1. PN2H [P212121]: DFT-HSE06 computed band gap 6.3 eV